{"compound": "rhombohedral CuRb6F12", "space_group": "No. 148", "method": "DFT-r2SCAN", "formation energy [eV/atom]": -2.25}
{"compound": "monoclinic VAuSrTe3", "space_group": "No. 11", "method": "r2SCAN+rVV10", "field gradient Vzz (Sr) [×10²¹ V/m²]": 2.69, "field gradient's asymmetry (Sr)": 0.67, "quadrupole coupling size (Sr) [MHz]": 19.9, "highest NQR line (Sr) [MHz]": 3.19, "field gradient Vzz (V) [×10²¹ V/m²]": 1.60, "field gradient's asymmetry (V)": 0.29}
{"compound": "tetragonal PdCs2I2Br4", "space_group": "No. 139", "method": "r2SCAN+SOC", "remark": "The undoped crystal's own electrons and holes change the coefficient by 10 μV/K or more up to 10¹⁹ per cm³ at 600 K and up to 10²⁰ at 900 K, and the second set's often at heavier doping and lower temperature too. Those values, of which some even have their sign reversed, hang on the gap, and on giving electrons and holes the same relaxation time. r2SCAN usually makes a gap too narrow. HSE06 gives these bands a gap of 1.02 eV", "undoped conductivity over relaxation time (300 K) [×10¹⁸ per Ω m s]": 0.00059, "undoped conductivity over relaxation time (600 K) [×10¹⁸ per Ω m s]": 0.13, "undoped conductivity over relaxation time (900 K) [×10¹⁸ per Ω m s]": 1.1}
{"compound": "orthorhombic MgCaSe2", "space_group": "No. 63", "method": "r2SCAN+rVV10 shifted to the HSE06 gap", "onset of direct absorption at 1 per μm [eV]": 3.35, "calculated onset above band gap [eV]": 0.16, "onset of direct absorption at 10 per μm [eV]": 4.13, "direct absorption at 589 nm [per μm]": 0.00, "efficiency of an ideal solar cell 0.5 μm thick by direct absorption [%]": 2.1}
{"compound": "trigonal VMgAsO6", "space_group": "No. 163", "method": "DFT-r2SCAN", "remark": "has imaginary modes", "most imaginary phonon frequency [cm-1]": -85, "highest phonon frequency [cm-1]": 763, "highest longitudinal phonon frequency at gamma [cm-1]": 763}
{"compound": "P63/m Si3N4(10-10) on I4mm BaSrTi2O6(100) [perovskite (110)]", "method": "r2SCAN+rVV10", "work of separation [J/m²]": 1.68, "shortest distance across [Å]": 1.63, "interface dipole [eV]": 1.10}
{"compound": "tetragonal Bi2Sc2Ca2As", "space_group": "No. 139", "method": "r2SCAN+rVV10", "interband ε2 (0.5 eV)": 12, "interband ε2 (0.75 eV)": 7.7, "interband ε2 (1 eV)": 6.7, "interband ε2 (1.25 eV)": 7.7, "interband ε2 (1.5 eV)": 8.6, "interband ε2 (2 eV)": 10}
{"compound": "Ti4CrN5", "space_group": "I4/mmm", "system": "(001) surface, 10.4 Å film", "method": "HISS", "remark": "not the ground state", "magnetic moment [μB/atom]": 0.26}
{"compound": "monoclinic Li7RbSi2O8", "space_group": "No. 12", "method": "DFT-r2SCAN", "energy above hull [meV/atom]": 0.0, "cohesive energy [eV/atom]": 4.95, "density [g/cm³]": 2.77}
{"compound": "trigonal Al9Cu4Pt2", "space_group": "No. 164", "method": "DFT (LDA)", "density of states within about 0.4 eV of the Fermi level [states/eV per atom]": 0.247}
{"compound": "B27 TiSi", "method": "DFT-r2SCAN", "rms displacement along one axis at 298 K (Ti) [Å]": 0.061, "rms displacement along one axis at 298 K (Si) [Å]": 0.062}
{"compound": "CrSb2", "space_group": "C2/c", "method": "DFT-r2SCAN", "electrons per atom (filled shells, Cr 3d)": 5.0, "band centre from the Fermi level (filled shells, Cr 3d) [eV]": -1.93, "electrons per atom (filled shells, Sb 5s)": 1.7, "band centre from the Fermi level (filled shells, Sb 5s) [eV]": -9.42, "electrons per atom (filled shells, Sb 5p)": 3.4, "band centre from the Fermi level (filled shells, Sb 5p) [eV]": -2.96}
{"compound": "ZrNi3(10-10) deposited on cubic GeTe(100)", "method": "r2SCAN+rVV10", "shortest distance across [Å]": 2.23, "interface dipole [eV]": -0.474}
{"compound": "orthorhombic ZnNa2F5", "space_group": "No. 71", "method": "DFT-r2SCAN", "reflectance (450 nm) [%]": 10, "reflectance (550 nm) [%]": 3, "reflectance (633 nm) [%]": 8, "reflectance (650 nm) [%]": 10}
{"compound": "cubic AlCo2Ge", "space_group": "No. 225", "system": "Ga-for-Al substitution, 1 out of 8", "method": "BLYP", "density of states within about 0.4 eV of the Fermi level [states/eV per atom]": 0.498, "spin polarisation near the Fermi level [%]": 14.55, "net spin moment of the cell [μB]": 9.457, "largest spin moment on one atom [μB]": 0.619}
{"compound": "trigonal ZrS2", "space_group": "No. 164", "method": "HSE06+D3", "formation energy [eV/atom]": -1.75, "experiment": "formation enthalpy = -577.4 kJ/mol (hexagonal, 298 K)"}